Calculated properties

AMSET without the carriers' screening of phonons (r2SCAN's bands fitted to HSE06's, with spin-orbit coupling) run on La2OSe2 (P21/c) finished: μ_h (AMSET, 600 K) = 2 cm²/Vs, AMSET power factor S²σ at optimal hole doping at 600 K = 2.3 μW/(cm K²), thermoelectric power from AMSET for 10¹⁹ holes/cm³ at 600 K = 430 uV/K, maximum p-type thermoelectric figure of merit at 600 K (assumed κ_L) = 0.13, hole mobility μ_h at 600 K along the second-highest-mobility axis (AMSET) = 1 cm²/Vs, 1/τ_POP (holes, pure crystal, 600 K) = 497.5 per ps
AMSET without the carriers' screening of phonons (r2SCAN's bands fitted to HSE06's, with spin-orbit coupling) run on TlRh5S8 (C2/m, No. 12), temperature: 600, bands: hse06, carriers: holes, doping: 19 finished: μ_h (AMSET, 600 K) = 8 cm²/Vs, hole mobility μ_h at 600 K along the second-highest-mobility axis (AMSET) = 6 cm²/Vs, relative contribution of polar optical phonons to hole scattering in the pure crystal at 600 K = 97 %, 1/τ_POP (holes, pure crystal, 600 K) = 205.6 per ps, AMSET-calculated mobility at 600 K for a hole concentration of 10¹⁹ cm⁻³ = 8 cm²/Vs, electrical conductivity σ computed with AMSET for 10¹⁹ cm⁻³ hole doping at 600 K = 12 S/cm